We ran r2SCAN+U on Li4MnSnW2O12 [P1] and found that its unit-cell volume (Z = 1) is 199.0 Å³.
We ran GAM on orthorhombic AlGa2N2P [Imm2] and found that its unit-cell volume (Z = 2) is 172.4 Å³ and its volume per atom is 14.37 Å³.
When cubic intermetallic Sm3La2Fe3Ga2 [I213] is calculated with PBE, the unit-cell volume (Z = 4) is 881.6 Å³ and the volume per atom is 22.04 Å³.
We ran r2SCAN on Ta3Ru5 [Pbam] and found that its unit-cell volume (Z = 2) is 243.5 Å³.
When rhombohedral CuNO3 (cuprous nitrate) [R-3c] is calculated with vdW-DF2, the unit-cell volume (hexagonal axes, Z = 6) is 334.4 Å³.
We ran PBEsol on trigonal InO3Si [P-31m] and found that its unit-cell volume is 135.8 Å³ and its number of formula units Z is 2.
We ran r2SCAN on orthorhombic tantalum silicide (TaSi) [Cmmm] and found that its unit-cell volume (Z = 2) is 62.32 Å³ and its volume per atom is 15.58 Å³.
We ran PBE on Sr2TiMnO6 [P4/mmm] (remark: not the ground state) and found that its unit-cell volume is 118.1 Å³ and its number of formula units Z is 1.
We ran PBEsol on hexagonal intermetallic ReRu3 [P63/mmc] and found that its unit-cell volume is 108.7 Å³ and its number of formula units Z is 2.
We ran MACE-MPA-0 (machine-learned potential) on rock-salt cobaltous oxide [Fm-3m] (remark: not the ground state) and found that its unit-cell volume is 81.49 Å³ and its number of atoms in the cell is 8.
We ran r2SCAN on tetragonal intermetallic NaMgIn2 [P4/nmm] and found that its unit-cell volume is 198.3 Å³ and its number of atoms in the cell is 8.
When orthorhombic intermetallic YMnAl [Amm2] is calculated with r2SCAN, the unit-cell volume is 638.4 Å³ and the number of formula units Z is 10.